Calculated properties

At the r²SCAN+rVV10 level, GaCrReO6 (P42nm) shows a density of 7.34 g/cc, an E_hull (compound itself excluded from the hull) of 24 meV atom⁻¹ and a cohesive energy per atom of 5.60 eV atom⁻¹.
At the DFT-r2SCAN level, tetragonal Ru₂TiSb (I4/mmm, no. 139) shows a density of 10.05 g/cc, a cohesive energy per atom of 5.45 eV atom⁻¹ and a DOS(EF) of 0.40 per eV per atom.
At the DFT-r2SCAN level, tetragonal Li₄Cd₅Se₄S₃ (I4̄m2, no. 119) (no spin) shows a density of 4.44 g/cc and a cohesive energy per atom of 2.94 eV atom⁻¹.
According to r²SCAN+rVV10, monoclinic PbZrSi₂O₈ (P2/c, no. 13) has a density of 5.96 g/cc and a cohesive energy per atom of 6.17 eV atom⁻¹.
According to DFT-PBE, tetragonal PdAuZnGa (P4/nmm, no. 129) has a density of 11.60 g/cc, an E_hull (compound itself excluded from the hull) of 75 meV atom⁻¹, a cohesive energy per atom of 2.98 eV atom⁻¹ and a DOS(EF) of 0.36 per eV per atom.
At the DFT-r2SCAN level, Cs2RbAs (F-43m) shows a density of 4.28 g/cc and a cohesive energy per atom of 1.64 eV atom⁻¹.
At the r²SCAN+rVV10 level, rhombohedral LiRaBr₃ (R3̄c, no. 167) shows a density of 5.49 g/cc, an E_hull (compound itself excluded from the hull) of 25 meV atom⁻¹ and a cohesive energy per atom of 3.72 eV atom⁻¹.
At the DFT-r2SCAN level, Lu4N2S3 (Pnnm) shows a density of 7.99 g/cc, an E_hull (compound itself excluded from the hull) of 82 meV atom⁻¹ and a cohesive energy per atom of 6.10 eV atom⁻¹.
According to DFT-r2SCAN, Ca5Lu3As6 (R3) has a density of 5.85 g/cc, an E_hull (compound itself excluded from the hull) of 64 meV atom⁻¹, a cohesive energy per atom of 4.31 eV atom⁻¹ and a DOS(EF) of 0.41 per eV per atom.
At the DFT-r2SCAN level, rhombohedral CsBrO₃ (R3m, no. 160) shows a density of 4.30 g/cc, an E_hull (compound itself excluded from the hull) of 135 meV atom⁻¹ and a cohesive energy per atom of 2.80 eV atom⁻¹.
According to r²SCAN+D4, AgI (P3m1) has a density of 6.10 g/cc and an E_hull (compound itself excluded from the hull) of 37 meV atom⁻¹. Experimentally, AgI (phase not stated) has a density of 5.68 g/cm³ (298 K).
At the DFT-r2SCAN level, cubic NaMgHgBi (F4̄3m, no. 216) shows a density of 7.64 g/cc and a cohesive energy per atom of 1.71 eV atom⁻¹.
According to DFT-PBEsol, hexagonal Au₂PdSn (P6̄m2, no. 187) has a density of 12.69 g/cc and a Pd-site bond length averaged over the 6 nearest neighbours of 2.735 Å.
According to DFT-r2SCAN, BaPaTaO6 (F-43m) has a density of 7.40 g/cc and a cohesive energy per atom of 7.15 eV atom⁻¹.
According to DFT-r2SCAN, CuZn5 (Cmmm) has a density of 8.00 g/cc, an E_hull (compound itself excluded from the hull) of 51 meV atom⁻¹, a cohesive energy per atom of 1.88 eV atom⁻¹ and a DOS(EF) of 0.29 per eV per atom.
At the r²SCAN+rVV10 level, Tl2Cd2Te3 (Cmc21) shows a density of 7.05 g/cc, an E_hull (compound itself excluded from the hull) of 9 meV atom⁻¹ and a cohesive energy per atom of 2.55 eV atom⁻¹.
According to r²SCAN+U, orthorhombic Sr₂AgFeO₅ (Ima2, no. 46) has a density of 5.32 g/cc, an E_hull (compound itself excluded from the hull) of 72 meV atom⁻¹ and a DOS(EF) of 0.10 per eV per atom.
At the DFT-r2SCAN level, rhombohedral LiOCN (R3m, no. 160) shows a density of 1.89 g/cc, an E_hull (compound itself excluded from the hull) of 102 meV atom⁻¹ and a cohesive energy per atom of 5.27 eV atom⁻¹.
At the r²SCAN+U level, BaMnSi2O6 (P21) shows a density of 3.63 g/cc.
According to r²SCAN+rVV10, cubic Rb₃SbTe₄ (I4̄3m, no. 217) has a density of 4.47 g/cc, an E_hull (compound itself excluded from the hull) of 22 meV atom⁻¹ and a cohesive energy per atom of 2.73 eV atom⁻¹.
At the r²SCAN+rVV10 level, monoclinic Cs₃SbSe₄ (P2₁/m, no. 11) shows a density of 4.22 g/cc, an E_hull (compound itself excluded from the hull) of 34 meV atom⁻¹ and a cohesive energy per atom of 3.04 eV atom⁻¹.
According to r²SCAN+rVV10, triclinic Rb₃(OH)₃·2H₂O (P1, no. 1) has a density of 3.15 g/cc and a cohesive energy per atom of 3.55 eV atom⁻¹.
According to DFT-r2SCAN, cubic Sc₄CF₆ (P4̄3m, no. 215) has a density of 3.57 g/cc, an E_hull (compound itself excluded from the hull) of 278 meV atom⁻¹, a cohesive energy per atom of 5.65 eV atom⁻¹ and a DOS(EF) of 0.05 per eV per atom.
At the r²SCAN+rVV10 level, triclinic KNi₂AlO₆ (P1, no. 1) shows a density of 3.65 g/cc and a cohesive energy per atom of 4.95 eV atom⁻¹.
At the r²SCAN+U level, monoclinic FeGe₂SbO₈ (Pm, no. 6) shows a density of 6.08 g/cc and an E_hull (compound itself excluded from the hull) of 52 meV atom⁻¹.
At the DFT-r2SCAN level, orthorhombic NbO₂F (Cmmm, no. 65) shows a density of 3.67 g/cc and a cohesive energy per atom of 6.28 eV atom⁻¹. In the lab, NbO2F (cubic, Pm-3m) shows a density of 4 g/cm³ (298 K).
According to DFT-PBE, orthorhombic Pr₂Mo₂Si₄C (Cmmm, no. 65) has a density of 6.19 g/cc, an E_hull (compound itself excluded from the hull) of 20 meV atom⁻¹ and a DOS(EF) of 0.52 per eV per atom.
At the DFT-r2SCAN level, tetragonal Mn₂CoCuAs₂ (I4̄2d, no. 122) shows a density of 7.00 g/cc, an E_hull (compound itself excluded from the hull) of 99 meV atom⁻¹, a cohesive energy per atom of 3.69 eV atom⁻¹ and a DOS(EF) of 0.23 per eV per atom.
According to DFT-r2SCAN, tetragonal Na₉Li₁₆Lu₆Ir₅ (P4mm, no. 99) has a density of 4.49 g/cc, an E_hull (compound itself excluded from the hull) of 28 meV atom⁻¹, a cohesive energy per atom of 2.96 eV atom⁻¹ and a DOS(EF) of 0.44 per eV per atom.
According to DFT-PBE, hexagonal Zr₂V₃Co (P6₃/mmc, no. 194) has a density of 6.85 g/cc, an E_hull (compound itself excluded from the hull) of 9 meV atom⁻¹, a cohesive energy per atom of 5.74 eV atom⁻¹ and a DOS(EF) of 1.17 per eV per atom.
At the r²SCAN+rVV10 level, 2H-WTe₂ (P6₃/mmc, no. 194) shows a density of 9.46 g/cc, an E_hull (compound itself excluded from the hull) of 30 meV atom⁻¹ and a cohesive energy per atom of 4.55 eV atom⁻¹. As measured, WTe2 (orthorhombic, Pmn21) has a density of 9.49 g/cm³.
According to DFT-r2SCAN, orthorhombic MgSiO₃ (Pbca, no. 61) has a density of 3.21 g/cc, an E_hull (compound itself excluded from the hull) of -6 meV atom⁻¹ and a cohesive energy per atom of 6.05 eV atom⁻¹. As measured, MgSiO3 (Pbca) has a density of 3.209 g/cm³ (enstatite, 298 K, specific gravity).